- monoclinic Cd1 Hg5 Se2 Te4 [#8]: Stillinger-Weber (force field) cell volume (Z = 2) 761.7 Å³
- trigonal Ba1 F6 Pb2 [#143]: HSEsol volume of the unit cell (9 atoms) 144.2 Å³
- hexagonal antiperovskite Ba₃NSb: vdW-DF-C09 unit cell volume (10 atoms) 315.6 Å³
- tetragonal Ga1 Pd4 Y5 [#123]: PET-OMat-S (machine-learned potential) unit cell volume (Z = 1) 220.1 Å³, volume per atom 22.01 Å³